Calculated properties

BiSc4N3 (P63/mmc) | DFT (r2SCAN) | wavelength (dip in reflectance) 420 nm | reflectance (dip in reflectance) 20 %
Co4RhPt3 (C2/m) | DFT (r2SCAN) | site moments (Rh) 0.61 μB
Pu(OH)2Cl (P21/m) | r2SCAN+U | net magnetic moment 0.0 μB per atom
amorphous Nb/W-doped TeO2 (7 cation % Nb and 5 cation % W) | r2SCAN with HSE06's shift (remark: a learned potential made the glass) | calculated Tauc gap 3.56 eV | refractive index at 633 nm 2.179
Sr-Cu-Ga compound Sr2Cu3Ga2 (C2/m) | DFT (r2SCAN) | elastic constant (C46) 2.5 GPa
Fr2LiAl3F12 (R-3m) | DFT (r2SCAN) | calculated band gap 8.0 eV
rubidium chromium selenide RbCrSe2 (R-3m), (11-20) surface plane, 7.6 Å thick | DFT (PBEsol) | largest spin moment on one atom 3.048 μB
rocksaline MgMoN2, at a temperature of 300 K | DFT (r2SCAN) | lattice thermal conductivity (a) 67 W/(m K) | lattice thermal conductivity (b) 67 W/(m K) | lattice thermal conductivity (c) 30 W/(m K)